Calculated properties

r2SCAN run on PtLaGeSi2 (I4mm) finished: colour CIELAB (L*) = 79, colour CIELAB (a*) = -1, colour CIELAB (b*) = 1, colour CIELAB (C*) = 1
r2SCAN+rVV10 run on Ca3Te2 (R-3m) finished: colour CIELAB (L*) = 50, colour CIELAB (a*) = 3, colour CIELAB (b*) = 3, colour CIELAB (C*) = 5
r2SCAN run on AgTaHf2 (P4/mmm) finished: colour CIELAB (L*) = 84, colour CIELAB (a*) = 0.00, colour CIELAB (b*) = 6, colour CIELAB (C*) = 6
r2SCAN run on GaZnHf (C2/m) finished: colour CIELAB (L*) = 75, colour CIELAB (a*) = 0.00, colour CIELAB (b*) = 0.00, colour CIELAB (C*) = 0.00
r2SCAN run on Cu5GeP (P4/mmm) finished: colour CIELAB (L*) = 66, colour CIELAB (a*) = 9, colour CIELAB (b*) = -9, colour CIELAB (C*) = 12
r2SCAN run on In2Mg3La (Immm) finished: colour CIELAB (L*) = 85, colour CIELAB (a*) = -3, colour CIELAB (b*) = 4, colour CIELAB (C*) = 5
r2SCAN run on MgScLa2O (P4/mmm) finished: colour CIELAB (L*) = 81, colour CIELAB (a*) = -1, colour CIELAB (b*) = 5, colour CIELAB (C*) = 5
r2SCAN run on Zn3Sc (Cmcm) finished: colour CIELAB (L*) = 81, colour CIELAB (a*) = -1, colour CIELAB (b*) = 4, colour CIELAB (C*) = 4
r2SCAN run on Al5RhCa (P4/mmm) finished: colour CIELAB (L*) = 83, colour CIELAB (a*) = -2, colour CIELAB (b*) = 8, colour CIELAB (C*) = 8
r2SCAN run on Ga2Zr6B (P-62m) finished: colour CIELAB (L*) = 77, colour CIELAB (a*) = 3, colour CIELAB (b*) = 5, colour CIELAB (C*) = 6
r2SCAN run on AgRuY2 (P4/mmm) finished: colour CIELAB (L*) = 77, colour CIELAB (a*) = 0.00, colour CIELAB (b*) = 6, colour CIELAB (C*) = 6
r2SCAN run on RhZrCa (P4/nmm) finished: colour CIELAB (L*) = 70, colour CIELAB (a*) = 5, colour CIELAB (b*) = 0.00, colour CIELAB (C*) = 5
r2SCAN run on RhRu2Sc3 (P4/mmm) finished: colour CIELAB (L*) = 70, colour CIELAB (a*) = -3, colour CIELAB (b*) = 2, colour CIELAB (C*) = 4
r2SCAN run on Rh5La2P2 (P4/mmm) finished: colour CIELAB (L*) = 78, colour CIELAB (a*) = -1, colour CIELAB (b*) = 5, colour CIELAB (C*) = 5
r2SCAN run on Ti3Mn2Fe (P4/mmm) finished: colour CIELAB (L*) = 74, colour CIELAB (a*) = 1, colour CIELAB (b*) = -1, colour CIELAB (C*) = 2
r2SCAN run on Hf4AlS8 (F-43m) finished: colour CIELAB (L*) = 47, colour CIELAB (a*) = 1, colour CIELAB (b*) = -15, colour CIELAB (C*) = 15